Compound, Space group, Theory, Result
CdAl4N4Te, R3m, hybrid DFT (HSE06), volume of the conventional unit cell (hexagonal axes) 433.3 Å³; number of formula units Z 3
antiperovskite Ti3AlC, -, HSEsol, volume of the conventional unit cell (5 atoms) 69.92 Å³; volume per atom 13.98 Å³